First-principles data

With OFR2, we obtain for tetragonal Mg4NaPAs2 (P4/mmm) a cell volume V (8 atoms) of 182.2 Å³.
Calculations on B2 CoHf (Pm-3m) with PET-OMat (a learned potential that was trained on PBE), at its own relaxed structure and not DFT's yield a unit cell volume of 31.50 Å³ and a number of atoms in the cell of 2.
Calculations on orthorhombic YFeO3 (Pnma) with PBE0 yield a unit-cell volume of 224.0 Å³ and a number of atoms in the cell of 20.
Calculations on CSi3 (P3m1) with PET-MAD-S 1.6 (machine-learned potential) yield a volume of the unit cell of 116.8 Å³ and a number of formula units Z of 2.
Calculations on orthorhombic CrPrC4 (Cmmm) with DFT (PBE) yield a unit cell volume of 289.7 Å³ and a number of formula units Z of 4.
With SevenNet-0 (machine-learned potential), we obtain for BaCaBeSb2 (Cmc21) a unit cell volume (Z = 4) of 608.8 Å³ and a volume per atom of 30.44 Å³.
With WC, we obtain for B2 RuZr a cell volume V (2 atoms) of 34.06 Å³.
With DFT (r2SCAN), we obtain for cubic AlMn4Mo (F-43m) a unit cell volume (Z = 4) of 320.4 Å³.
With DFT (PBE), we obtain for lacunar spinel V4GeS8 a unit cell volume of 914.5 Å³ and a number of atoms in the cell of 52.
Calculations on La3GaO (Pm-3m) with DFT (PBEsol) yield a unit cell volume (5 atoms) of 120.7 Å³.
Calculations on cubic Ni3S2 (trinickel disulphide) (P213) with DFT (r2SCAN) yield a cell volume V (Z = 4) of 273.6 Å³.
With r²SCAN+SOC, we obtain for cubic InRh2Ti (Fm-3m) a volume of the unit cell (16 atoms) of 248.3 Å³.
Calculations on orthorhombic ordered NaMg0.5Zn0.5Sb0.5As0.5 (Pmm2) with DFT (r2SCAN) yield a unit cell volume of 144.3 Å³ and a number of atoms in the cell of 6.
Calculations on orthorhombic Zn3Cu2Ni3 (Immm) with PET-OMat-S (machine-learned potential) yield a unit cell volume of 192.0 Å³, a number of atoms in the cell of 16 and a volume per atom of 12.00 Å³.
Calculations on tetragonal Be5S4Te (I-4m2) with DFT (LDA) yield a cell volume V of 303.7 Å³ and a number of formula units Z of 2.
Calculations on tetragonal BiPd2La2 (P4/mbm) with DFT (r2SCAN) yield a cell volume of 255.1 Å³ and a number of atoms in the cell of 10.